Calculated properties

Task: estimate the r2SCAN meta-GGA result for Sc$_{4}$IrGa$_{3}$ intermetallic (P4/mmm).
Answer: product of resistivity and electron mean free path along the least favourable axis 29.0 ×10⁻¹⁶ Ω m²